{"formula": "ordered LiMg₀.₅Zn₀.₅H₃", "sg": "R3", "case": "under an applied pressure of 3 GPa", "xc": "r2SCAN+D4", "one-third of the trace of the high-frequency dielectric tensor": 4.408, "zero-frequency electronic refractive index (directional average)": 2.099, "optical birefringence (extraordinary minus ordinary)": 0.030}
{"formula": "Ag₃AuSe₂", "sg": "I4₁32", "xc": "DFT-r2SCAN", "V_zz(Ag) [×10²¹ V/m²]": -2.83, "quadrupole asymmetry parameter for silver": 0.65, "V_zz(Se) [×10²¹ V/m²]": 6.41, "quadrupole asymmetry parameter for selenium": 0.00}
{"formula": "HfNb2TiO8", "sg": "Pm", "xc": "DFT-HSE06", "electronic density of states near the Fermi level (within about 0.4 eV) [states/eV per atom]": 0.156}
{"formula": "GaC₄N₂H₄Cl₃", "sg": "C2/c", "case": "conduction-band electrons", "xc": "HSE06 + spin-orbit coupling", "absolute Seebeck coefficient S(T = 300 K) at doping level N = 1e+18 cm⁻³ [uV/K]": -683, "absolute Seebeck coefficient S(T = 300 K) at doping level N = 1e+19 cm⁻³ [uV/K]": -484, "absolute Seebeck coefficient S(T = 300 K) at doping level N = 1e+20 cm⁻³ [uV/K]": -286, "absolute Seebeck coefficient S(T = 300 K) at doping level N = 1e+21 cm⁻³ [uV/K]": -90}